Calculated properties

Calculations on Mg₄TeSe₃ (R3m, #160) with r2SCAN+rVV10 yield a unit cell volume (hexagonal axes) of 666.2 Å³, a number of formula units Z of 3 and a volume per atom of 27.76 Å³.